Computed values

We ran r2SCAN+rVV10 shifted to the HSE06 gap on Na₃La₂NpTe₆ (C2/m) and found that its refractive index at 589 nm (nearly perpendicular to the ab plane) is 2.77, its refractive index at 589 nm (at 5° from a) is 3.08 and its refractive index at 589 nm (along b) is 3.26.